Simulation summary

compound	method	remark	result
P63mc CdS(10-10) on P-421m BaS3(100)	r2SCAN+rVV10	-	work of interfacial separation 0.932 J/m2; smallest cross-interface atomic separation 2.57 angstrom; interface dipole potential step ΔV 0.345 eV
HfO$_2$ (001) [P4$_2$/nmc] on top of CdSe (10$\bar{1}$0) [P6$_3$mc]	r2SCAN+rVV10	-	work of interfacial separation 0.498 J/m2; smallest cross-interface atomic separation 2.29 angstrom; interface dipole potential step ΔV 0.0815 eV
ZrW$_2$ (110) [Fd$\bar{3}$m] on top of NiB (010) [Cmcm]	r2SCAN+rVV10	-	work of interfacial separation 4.66 J/m2; smallest cross-interface atomic separation 2.15 angstrom; Φ(ZrW$_2$) − Φ(NiB) -1.02 eV
CaO (001) with an Al$_3$Sc (111) overlayer	r2SCAN+rVV10	this method failed a lab check: a work of adhesion's change between two substrates	work of separation (WoS) 0.86 J/m2; W$_{adh}$ (upper limit 2 × metal surface energy) 0.86 J/m2; wetting angle 115 degrees
MoSe$_2$ (0001) [P6$_3$/mmc] on top of BeSe (110) [F$\bar{4}$3m]	r2SCAN+rVV10	-	work of interfacial separation 0.23 J/m2; smallest cross-interface atomic separation 3.47 angstrom; interface dipole potential step ΔV 0.07 eV
ScPt$_3$ (100) [Pm$\bar{3}$m] on top of PbTiO$_3$ (100) [Pm$\bar{3}$m]	r2SCAN+rVV10	this method failed a lab check: work of separation	work of interfacial separation 2.36 J/m2
F-43m TiNiSn(110) on Fm-3m Li2Te(111)	r2SCAN+rVV10	-	work of interfacial separation 0.80 J/m2; smallest cross-interface atomic separation 2.42 angstrom; interface dipole potential step ΔV 1.82 eV
Sb$_2$Te$_3$ (0001) [R$\bar{3}$m] on top of Mg$_2$Ge (111) [Fm$\bar{3}$m]	r2SCAN+rVV10	-	work of interfacial separation 0.686 J/m2; smallest cross-interface atomic separation 2.87 angstrom; interface dipole potential step ΔV 1.36 eV
Pd(001) on NaCl(110) (rock salt structure)	r2SCAN+rVV10	this method failed a lab check: a work of adhesion's change between two substrates	work of separation (WoS) 0.74 J/m2; W$_{adh}$ (upper limit 2 × metal surface energy) 0.74 J/m2; wetting angle 130 degrees
F-43m BAs(110) on P4mm BaTiO3(110)	r2SCAN+rVV10	-	work of interfacial separation 1.47 J/m2; smallest cross-interface atomic separation 1.42 angstrom; interface dipole potential step ΔV 1.41 eV
ZrN (100) [Fm$\bar{3}$m] on top of BaS (100) [Fm$\bar{3}$m], fit 2	r2SCAN+rVV10	this method failed a lab check: work of separation	work of interfacial separation 0.661 J/m2
Bi$_2$Se$_3$ (0001) [R$\bar{3}$m] on top of SnS (100) [Pnma]	r2SCAN+rVV10	-	work of interfacial separation 0.303 J/m2; smallest cross-interface atomic separation 3.30 angstrom
LaPd$_3$ (110) [Pm$\bar{3}$m] on top of BaTiO$_3$ (11$\bar{2}$0) [R3m]	r2SCAN+rVV10	this method failed a lab check: work of separation	work of interfacial separation 1.89 J/m2
P63/mmc C(0001) on P63/mmc MnAs(10-11), fit 2	r2SCAN+rVV10	-	work of interfacial separation 0.543 J/m2; smallest cross-interface atomic separation 2.41 angstrom; Φ(C) − Φ(MnAs) 0.700 eV
BaMgF$_4$ (010) [Cmc2$_1$] on top of ScAlN$_2$ (010) [Pmc2$_1$] [wurtzite (10-10)]	r2SCAN+rVV10	-	work of interfacial separation 1.03 J/m2; smallest cross-interface atomic separation 2.27 angstrom; interface dipole potential step ΔV -0.17 eV
TlI (111) [Cmcm] on top of NaHoS$_2$ (0001) [R$\bar{3}$m]	r2SCAN+rVV10	-	work of interfacial separation 0.52 J/m2; smallest cross-interface atomic separation 2.87 angstrom; interface dipole potential step ΔV 2.31 eV
CuI (110) [F$\bar{4}$3m] on top of CuInSe$_2$ (110) [I$\bar{4}$2d]	r2SCAN+rVV10	-	work of interfacial separation 0.730 J/m2; smallest cross-interface atomic separation 2.33 angstrom; interface dipole potential step ΔV -0.155 eV
Gd$_2$BiO$_2$ (001) [I4/mmm] on top of OsSb$_2$ (010) [Pnnm]	r2SCAN+rVV10	this method failed a lab check: work of separation	work of interfacial separation 2.06 J/m2
ZnWO$_4$ (010) with a W (110) overlayer	r2SCAN+rVV10	this method failed a lab check: a work of adhesion's change between two substrates	work of separation (WoS) 1.63 J/m2; W$_{adh}$ (upper limit 2 × metal surface energy) 1.63 J/m2; wetting angle 126 degrees
BaSb$_2$O$_6$ (10$\bar{1}$1) [P$\bar{3}$1m] on top of ZnS (110) [F$\bar{4}$3m]	r2SCAN+rVV10	-	work of interfacial separation 0.72 J/m2; smallest cross-interface atomic separation 2.00 angstrom; interface dipole potential step ΔV -0.77 eV
R-3c Ga2O3(0001) on P63/mmc MoSe2(0001)	r2SCAN+rVV10	-	work of interfacial separation 0.443 J/m2; smallest cross-interface atomic separation 2.80 angstrom; interface dipole potential step ΔV 0.507 eV
Sn(100) on YF3(111) (β-YF3 structure)	r2SCAN+rVV10	this method failed a lab check: a work of adhesion's change between two substrates	work of separation (WoS) 0.32 J/m2; W$_{adh}$ (upper limit 2 × metal surface energy) 0.32 J/m2; wetting angle 118 degrees
Rb$_2$PtS$_2$ (001) [Immm] on top of Rh$_2$O$_3$ (100) [Pbcn]	r2SCAN+rVV10	-	work of interfacial separation 1.13 J/m2; smallest cross-interface atomic separation 2.36 angstrom; interface dipole potential step ΔV -4.38 eV
Ru (0001) [P6$_3$/mmc] on top of Sr$_3$GeO (100) [Pnma]	r2SCAN+rVV10	this method failed a lab check: work of separation	work of interfacial separation 1.76 J/m2
CsN$_3$ (101) [I4/mcm] on top of ZnO (10$\bar{1}$0) [P6$_3$mc]	r2SCAN+rVV10	-	work of interfacial separation 0.734 J/m2; smallest cross-interface atomic separation 2.13 angstrom; interface dipole potential step ΔV -1.93 eV
HfSi$_2$ (010) [Cmcm] on top of SmRh (110) [Pm$\bar{3}$m]	r2SCAN+rVV10	-	work of interfacial separation 3.55 J/m2; smallest cross-interface atomic separation 2.37 angstrom; Φ(HfSi$_2$) − Φ(SmRh) 1.85 eV
Fm-3m HfB12(110) on C2221 Y3TaO7(100), fit 2	r2SCAN+rVV10	this method failed a lab check: work of separation	work of interfacial separation 2.09 J/m2
CsCl (110) [Pm$\bar{3}$m] on top of BeS (100) [F$\bar{4}$3m], fit 2	r2SCAN+rVV10	-	work of interfacial separation 0.642 J/m2; smallest cross-interface atomic separation 1.99 angstrom; interface dipole potential step ΔV -1.14 eV
W (110) [Im$\bar{3}$m] on top of NdCd (110) [Pm$\bar{3}$m]	r2SCAN+rVV10	-	work of interfacial separation 3.06 J/m2; smallest cross-interface atomic separation 2.83 angstrom; Φ(W) − Φ(NdCd) 1.43 eV
P4/mmm TiAl(101) on Pna21 BeSiN2(010)	r2SCAN+rVV10	this method failed a lab check: work of separation	work of interfacial separation 2.38 J/m2
TiH$_2$ (101) [I4/mmm] on top of Ir$_2$Si (001) [Pnma]	r2SCAN+rVV10	-	work of interfacial separation 3.14 J/m2; smallest cross-interface atomic separation 1.72 angstrom; Φ(TiH$_2$) − Φ(Ir$_2$Si) -0.96 eV
Ar (110) [Fm$\bar{3}$m] on top of Al$_2$Ge$_2$O$_7$ (11$\bar{1}$) [C2/c]	r2SCAN+rVV10	-	work of interfacial separation 0.102 J/m2; smallest cross-interface atomic separation 3.25 angstrom; interface dipole potential step ΔV -0.149 eV